Formula	Space group	Method	V/N [Å³/atom]
InTlNa2Se4	I-4	r2SCAN+rVV10	30.1
Pd8Fe	I4/mmm	r²SCAN	14.7
YbSbO4	I41/amd	r²SCAN	14.0
PtY2S	Cmcm	r²SCAN	22.0